DFT results

rhombohedral ordered PbZr₀.₅Ti₀.₅O₃ (No. 160), electron self-trapping
functional: DFT-r2SCAN
self-trapping energy EST: 0.39 eV
Ec − Et: 1.16 eV
lattice deformation energy: 0.77 eV

HfSiO4 (I41/amd), self-trapped electron
functional: DFT-r2SCAN
self-trapping energy EST: 0.55 eV
Ec − Et: 1.33 eV
lattice deformation energy: 0.78 eV
activation energy for hopping: 0.21 eV

rhombohedral Sr₆CaHf(BO₃)₆ (No. 148), electron self-trapping
functional: DFT-r2SCAN
self-trapping energy EST: 1.00 eV
Ec − Et: 2.38 eV
lattice deformation energy: 1.38 eV

rhombohedral Ba₂MgC₆O₆N₆ (No. 148), electron self-trapping
functional: DFT-r2SCAN
self-trapping energy EST: 0.45 eV
Ec − Et: 1.15 eV
lattice deformation energy: 0.70 eV

Ti2RhIrAs2 (Pm), self-trapped electron
functional: DFT-r2SCAN
remark: no self-trapped carrier was found
self-trapping energy EST: 0.00 eV

triclinic C₁₆H₁₅NO₃S₂ (No. 2), self-trapped hole polaron
functional: r2SCAN+rVV10
self-trapping energy EST: 0.14 eV
level energy relative to the VBM (E − E_VBM): 0.39 eV
lattice deformation energy: 0.25 eV

CsOH·3H2O (P21/c), self-trapped electron
functional: r2SCAN+rVV10
remark: no self-trapped carrier was found
self-trapping energy EST: 0.00 eV

CdGaSbS (R3m), self-trapped electron
functional: r2SCAN+rVV10
remark: no self-trapped carrier was found
self-trapping energy EST: 0.00 eV

tetragonal ordered Mg₀.₅Cd₀.₅Se (No. 115), self-trapped hole polaron
functional: r2SCAN+rVV10
remark: no self-trapped carrier was found
self-trapping energy EST: 0.00 eV

SrMg2Bi2 (P-3m1), self-trapped electron
functional: r2SCAN+rVV10
remark: no self-trapped carrier was found
self-trapping energy EST: 0.00 eV

CeSiO4 (I41/amd), self-trapped hole
functional: DFT-r2SCAN
self-trapping energy EST: 0.19 eV
level energy relative to the VBM (E − E_VBM): 0.70 eV
lattice deformation energy: 0.51 eV

TmAgSe2 (P212121), self-trapped electron
functional: DFT-r2SCAN
remark: no self-trapped carrier was found
self-trapping energy EST: 0.00 eV

AgTaO3 (R-3c), self-trapped hole
functional: DFT-r2SCAN
self-trapping energy EST: 0.57 eV
level energy relative to the VBM (E − E_VBM): 1.63 eV
lattice deformation energy: 1.06 eV
activation energy for hopping: 0.20 eV

orthorhombic CH₁₀AlFN₂O₆P₂ (No. 63), self-trapped hole polaron
functional: r2SCAN+rVV10
self-trapping energy EST: 1.06 eV
level energy relative to the VBM (E − E_VBM): 2.47 eV
lattice deformation energy: 1.41 eV
activation energy for hopping: 0.43 eV

trigonal CaMg₂As₂ (No. 164), electron self-trapping
functional: DFT-r2SCAN
remark: no self-trapped carrier was found
self-trapping energy EST: 0.00 eV

zircon-type YAsO₄ (No. 141), self-trapped hole polaron
functional: DFT-r2SCAN
self-trapping energy EST: 0.55 eV
level energy relative to the VBM (E − E_VBM): 1.75 eV
lattice deformation energy: 1.20 eV
activation energy for hopping: 0.05 eV

Cd4TeSe2S (I-42m), self-trapped hole
functional: r2SCAN+rVV10
remark: no self-trapped carrier was found
self-trapping energy EST: 0.00 eV

dolomite CaMg(CO₃)₂, electron self-trapping
functional: DFT-r2SCAN
self-trapping energy EST: 1.54 eV
Ec − Et: 4.09 eV
lattice deformation energy: 2.55 eV
activation energy for hopping: 0.86 eV

monoclinic TiS₃ (No. 11), self-trapped hole polaron
functional: r2SCAN+rVV10
remark: no self-trapped carrier was found
self-trapping energy EST: 0.00 eV

triclinic Rb₂Li₂SiO₄ (No. 2), self-trapped hole polaron
functional: DFT-r2SCAN
self-trapping energy EST: 0.89 eV
level energy relative to the VBM (E − E_VBM): 2.26 eV
lattice deformation energy: 1.37 eV

BaYCuTe2Se (Cmcm), self-trapped hole
functional: r2SCAN+rVV10
remark: no self-trapped carrier was found
self-trapping energy EST: 0.00 eV

parawollastonite (CaSiO3) (P21/c), self-trapped electron
functional: DFT-r2SCAN
remark: no self-trapped carrier was found
self-trapping energy EST: 0.00 eV

rhombohedral LiNbO₂ (No. 160), electron self-trapping
functional: DFT-r2SCAN
remark: no self-trapped carrier was found
self-trapping energy EST: 0.00 eV

tetragonal ordered Mg₀.₂₅Cd₀.₇₅Te (No. 121), self-trapped hole polaron
functional: r2SCAN+rVV10
remark: no self-trapped carrier was found
self-trapping energy EST: 0.00 eV

tetragonal CuMg₂GaSe₄ (No. 121), electron self-trapping
functional: DFT-r2SCAN
remark: no self-trapped carrier was found
self-trapping energy EST: 0.00 eV

orthorhombic Ti₃O₃N₂ (No. 63), self-trapped hole polaron
functional: DFT-r2SCAN
remark: no self-trapped carrier was found
self-trapping energy EST: 0.00 eV

alpha-GeS, self-trapped hole polaron
functional: r2SCAN+rVV10
remark: no self-trapped carrier was found
self-trapping energy EST: 0.00 eV

CaAlO(BO3) (Ccc2), self-trapped electron
functional: DFT-r2SCAN
remark: no self-trapped carrier was found
self-trapping energy EST: 0.00 eV

orthorhombic GeSe₂ (No. 43), electron self-trapping
functional: r2SCAN+rVV10
self-trapping energy EST: 0.06 eV
Ec − Et: 0.84 eV
lattice deformation energy: 0.78 eV

orthorhombic Ca₂Al₂Hf₂O₉ (No. 60), self-trapped hole polaron
functional: DFT-r2SCAN
self-trapping energy EST: 0.85 eV
level energy relative to the VBM (E − E_VBM): 2.17 eV
lattice deformation energy: 1.32 eV
activation energy for hopping: 0.42 eV

triclinic ordered Hf₀.₇₅Ti₀.₂₅O₂ (No. 2), self-trapped hole polaron
functional: DFT-r2SCAN
self-trapping energy EST: 0.32 eV
level energy relative to the VBM (E − E_VBM): 0.96 eV
lattice deformation energy: 0.64 eV

trigonal AlGeO₃ (No. 162), electron self-trapping
functional: DFT-r2SCAN
self-trapping energy EST: 0.24 eV
Ec − Et: 1.64 eV
lattice deformation energy: 1.40 eV